Calculated properties

compound, symmetry, functional, result
La2CoZrO6, P4/mmm, DFT-PBEsol, unit cell volume (10 atoms) 125.4 Å³
ScGa2, Cmcm, PET-OMAD-S (machine-learned potential), unit cell volume (12 atoms) 214.1 Å³